First-principles data

1. Cs4IrO4 (C2/m, No. 12): r2SCAN meta-GGA elastic constant C44 10.9 GPa, elastic constant C55 11.1 GPa, elastic constant C66 9.7 GPa, elastic constant C15 6.0 GPa, elastic constant C25 2.2 GPa, elastic constant C35 9.8 GPa